[r2SCAN with spin–orbit coupling] gibbsite Al(OH)3 (space group P21/c): valence spin splitting = 0.00 meV, valence spin splitting coefficient α = 0.00 eV Å, conduction spin splitting = 0.00 meV, conduction spin splitting coefficient α = 0.00 eV Å
[PBEsol+D3(BJ)] LiCaSb (space group I4/mmm, tetragonal): calculated band gap = 0.0 eV
[r2SCAN] IrNi3Y2Ge4 (space group P-4m2, tetragonal) (remark: metallic, and in good metals electrons carry most of the heat): bulk over shear modulus = 2.30, longitudinal sound speed = 5.04 km/s, transverse sound speed = 2.65 km/s, mean sound speed = 2.96 km/s, Debye temperature = 349 K, minimum lattice thermal conductivity = 0.90 W/(m K)
[r2SCAN shifted to the HSE06 gap] Cu2SrS2 (space group I4/mmm, tetragonal): refractive index at long wavelengths = 2.68, electronic permittivity = 7.16, refractive index at 589 nm = 3.04, birefringence at long wavelengths = 0.106, birefringence at 589 nm = 0.070, onset of direct absorption at 1 per μm = 2.19 eV